With r²SCAN, we obtain for CaRuO3 (Pnma) a S$_{11}$ at 0 K of 5.56 1/TPa, a S$_{22}$ at 0 K of 3.49 1/TPa, a S$_{33}$ at 0 K of 6.21 1/TPa, a S$_{12}$ at 0 K of -0.86 1/TPa, a S$_{13}$ at 0 K of -3.26 1/TPa and a S$_{23}$ at 0 K of -0.85 1/TPa.
Calculations on 3R-NbS2 (R3m) with r2SCAN+rVV10 yield a sum of the elastic compliance constants s$_{11}$ and s$_{12}$ at 0 K of 4.05 1/TPa, a S$_{13}$ at 0 K of -0.73 1/TPa and a S$_{33}$ at 0 K of 22.6 1/TPa.